LDA+SOC predicts that FeIr3 (I4/mmm) has a magnetic moment of 2.20 μB/formula unit. r²SCAN+rVV10 predicts that C10H18Cu2N4O10 (P-1, triclinic) has a magnetic moment of 1.00 μB/formula unit. r²SCAN gives CoFeNb (Imma, orthorhombic) a magnetic moment of 4.37 μB/formula unit. GGA-PBEsol gives Co3CdN (Pm-3m) a magnetic moment of 3.07 μB/formula unit. PW91 gives Fe5Ni (Cmmm, orthorhombic) a magnetic moment of 13.61 μB/formula unit. PBE+U gives B6Ba2NiO12 (R-3, rhombohedral) (remark: another spin order may be lower) a magnetic moment of 2.00 μB/formula unit. r²SCAN gives Ca2Fe6P5 (I4/mmm, tetragonal) a magnetic moment of 0.00 μB/formula unit. HSE gives Mn4ScTi (F-43m, cubic) (remark: doubtful; another spin order may be lower) a magnetic moment of 3.69 μB/formula unit. r²SCAN predicts that GeNi9Sr2 (Cmmm, orthorhombic) has a magnetic moment of 2.93 μB/formula unit. r²SCAN+rVV10 predicts that Cl6Cs2CuGa (R3m, rhombohedral) has a magnetic moment of 0.00 μB/formula unit. r²SCAN predicts that SrHfF6 (Cmme) has a magnetic moment of 0.00 μB/formula unit. r²SCAN+U predicts that CaCoTc2O6 (Pc) has a magnetic moment of 3.0 μB/formula unit. r²SCAN gives Sr2InN2 (Cmce) a magnetic moment of 0.32 μB/formula unit. r²SCAN predicts that TiRu2O6 (P42/mnm) has a magnetic moment of 0.00 μB/formula unit. GGA-PBEsol gives CLi4O6V (C2, monoclinic) (remark: another spin order may be lower) a magnetic moment of 1.00 μB/formula unit. GGA-PBEsol gives Ti2Cu3Ga (P4/mmm) (remark: another spin order may be lower) a magnetic moment of 0.69 μB/formula unit.